Computed values

[r2SCAN meta-GGA] Pd2ZrAl (space group P63/mmc): magnitude of the Zr quadrupole coupling constant = 32.7 MHz, highest nuclear quadrupole resonance frequency of zirconium = 9.80 MHz, aluminum electric field gradient (Vzz) = 3.84 ×10²¹ V/m², (Vxx − Vyy)/Vzz at the Al site = 0.00, magnitude of the Al quadrupole coupling constant = 13.6 MHz, highest nuclear quadrupole resonance frequency of aluminum = 4.08 MHz
[r2SCAN meta-GGA] niobium chromium boride (NbCr2B4) (space group Immm): magnitude of the Cr quadrupole coupling constant = 7.86 MHz, highest nuclear quadrupole resonance frequency of chromium = 4.04 MHz
[r2SCAN meta-GGA] CuMnS4 (space group P21/c): magnitude of the Mn quadrupole coupling constant = 8.77 MHz, highest nuclear quadrupole resonance frequency of manganese = 2.50 MHz
[r²SCAN+rVV10] rubidium calcium thorium selenide (Rb2CaThSe4) (space group P2/m): magnitude of the Th quadrupole coupling constant = 1185 MHz, highest nuclear quadrupole resonance frequency of thorium = 315 MHz
[r2SCAN meta-GGA] Sc-Nb-Zn compound ScNbZn6 (space group P4/mmm): magnitude of the Nb quadrupole coupling constant = 24.0 MHz, highest nuclear quadrupole resonance frequency of niobium = 4.00 MHz
[r²SCAN+rVV10] K3SrIn3I8 (space group R-3m): magnitude of the Sr quadrupole coupling constant = 0.094 MHz, highest nuclear quadrupole resonance frequency of strontium = 0.016 MHz, indium electric field gradient (Vzz) = -0.69 ×10²¹ V/m², (Vxx − Vyy)/Vzz at the In site = 0.95, magnitude of the In quadrupole coupling constant = 12.8 MHz, highest nuclear quadrupole resonance frequency of indium = 1.97 MHz
[r2SCAN meta-GGA] Cr2GeN (space group Cmcm): magnitude of the Ge quadrupole coupling constant = 74.9 MHz, highest nuclear quadrupole resonance frequency of germanium = 12.4 MHz, nitrogen electric field gradient (Vzz) = 0.46 ×10²¹ V/m², (Vxx − Vyy)/Vzz at the N site = 0.79, magnitude of the N quadrupole coupling constant = 0.228 MHz, highest nuclear quadrupole resonance frequency of nitrogen = 0.215 MHz
[r²SCAN+rVV10] nickel gallium selenide (NiGa2Se4) (space group P-3m1): magnitude of the Ga quadrupole coupling constant = 24.6 MHz, highest nuclear quadrupole resonance frequency of gallium = 12.3 MHz
[r2SCAN meta-GGA] SnRhSbO6 (space group P42nm): magnitude of the Sb quadrupole coupling constant = 65.8 MHz, highest nuclear quadrupole resonance frequency of antimony = 18.3 MHz
[r2SCAN meta-GGA] Ir2SrGeSi (space group I4mm): magnitude of the Ge quadrupole coupling constant = 15.4 MHz, highest nuclear quadrupole resonance frequency of germanium = 2.57 MHz, silicon electric field gradient (Vzz) = 2.85 ×10²¹ V/m², (Vxx − Vyy)/Vzz at the Si site = 0.00
[r2SCAN meta-GGA] Ca-Hf-Pd compound CaHfPd2 (space group P4/mmm): magnitude of the Hf quadrupole coupling constant = 891 MHz, highest nuclear quadrupole resonance frequency of hafnium = 191 MHz, palladium electric field gradient (Vzz) = -4.72 ×10²¹ V/m², (Vxx − Vyy)/Vzz at the Pd site = 0.00, magnitude of the Pd quadrupole coupling constant = 75.4 MHz, highest nuclear quadrupole resonance frequency of palladium = 22.6 MHz
[r2SCAN meta-GGA] Hf-Au-Zn compound HfAu4Zn2 (space group R-3m): magnitude of the Zn quadrupole coupling constant = 13.2 MHz, highest nuclear quadrupole resonance frequency of zinc = 3.95 MHz
[r²SCAN+U+rVV10] cesium bismuth manganese iodide (CsBiMn2I8) (space group R-3): magnitude of the Bi quadrupole coupling constant = 0.563 MHz, highest nuclear quadrupole resonance frequency of bismuth = 0.094 MHz, manganese electric field gradient (Vzz) = -2.74 ×10²¹ V/m², (Vxx − Vyy)/Vzz at the Mn site = 0.00, magnitude of the Mn quadrupole coupling constant = 21.9 MHz, highest nuclear quadrupole resonance frequency of manganese = 6.56 MHz
[r²SCAN+rVV10] rubidium potassium copper phosphide (RbK3Cu2P2) (space group Pm): magnitude of the Cu quadrupole coupling constant = 54.5 MHz, highest nuclear quadrupole resonance frequency of copper = 27.3 MHz
[r²SCAN+rVV10] calcium copper zinc antimonide (Ca2CuZn2Sb3) (space group P63/mmc): magnitude of the Cu quadrupole coupling constant = 35.7 MHz, highest nuclear quadrupole resonance frequency of copper = 17.8 MHz, zinc electric field gradient (Vzz) = 0.90 ×10²¹ V/m², (Vxx − Vyy)/Vzz at the Zn site = 0.00, magnitude of the Zn quadrupole coupling constant = 2.66 MHz, highest nuclear quadrupole resonance frequency of zinc = 0.799 MHz
[r2SCAN meta-GGA] Cr-Pt-Al compound CrPt6Al (space group P4/mmm): magnitude of the Al quadrupole coupling constant = 0.665 MHz, highest nuclear quadrupole resonance frequency of aluminum = 0.199 MHz